{"formula": "tetragonal CsAuO", "sg": "I4/mmm, No. 139", "xc": "DFT (PBE)", "magnetic moment [μB/atom]": 0.00}
{"formula": "CsNiWCl6", "sg": "P312", "xc": "r²SCAN+U+rVV10", "remark": "the magnetic order is undecided", "magnetic moment [μB/atom]": 0.11}
{"formula": "tetragonal SrMo2Ge2", "sg": "I4/mmm, No. 139", "xc": "DFT (r2SCAN)", "magnetic moment [μB/atom]": 0.00}
{"formula": "rhombohedral ordered Y2Te1.5Se1.5", "sg": "R3m, No. 160", "xc": "r²SCAN+D4", "magnetic moment [μB/atom]": 0.00}
{"formula": "tetragonal K3Li2Au", "sg": "P4/nmm, No. 129", "xc": "DFT (r2SCAN)", "magnetic moment [μB/atom]": 0.00}
{"formula": "Rb2PbSnBr6", "sg": "Fm-3m", "xc": "r²SCAN+rVV10", "magnetic moment [μB/atom]": 0.00}
{"formula": "monoclinic Pb(IO3)F", "sg": "Pm, No. 6", "xc": "DFT (r2SCAN)", "magnetic moment [μB/atom]": 0.00}
{"formula": "orthorhombic strontium chlorite", "sg": "Amm2, No. 38", "xc": "DFT (r2SCAN)", "magnetic moment [μB/atom]": 0.00}